Simulation summary

At the r2SCAN level, B4C3 (P63/m) shows a total magnetization of 0.00 μB per formula unit.
According to rev-vdW-DF2, TlBi2As2 (R-3m, #166) has a total magnetization of 0.00 μB per formula unit.
At the PBEsol level, CrNbN2 (Fd-3m, #227) (remark: another spin order may be lower) shows a total magnetization of 2.11 μB per formula unit.
At the PBE+U level, Li2MnAlF7 (Imma, #74) shows a total magnetization of 0.00 μB per formula unit.
At the r2SCAN level, Mg3W5Ag2 (Cmme) shows a total magnetization of 0.00 μB per formula unit.
At the r2SCAN+rVV10 level, GeTe (Cmc21) shows a total magnetization of 0.00 μB per formula unit.
According to r2SCAN, LuScFe3Co (P213, #198) has a total magnetization of 6.80 μB per formula unit.
At the HSE06 level, Fe2WO6 (Pbcn, #60) shows a total magnetization of 0.00 μB per formula unit.
According to WC, WCoCu4 (F-43m, #216) (remark: another spin order may be lower) has a total magnetization of 0.73 μB per formula unit.
At the r2SCAN level, CuH (Fm-3m) shows a total magnetization of 0.00 μB per formula unit.
At the r2SCAN level, HfWO4 (Pmn21, #31) shows a total magnetization of 0.00 μB per formula unit.
At the r2SCAN level, Sc2MnGa5 (I4/mmm, #139) shows a total magnetization of 0.00 μB per formula unit.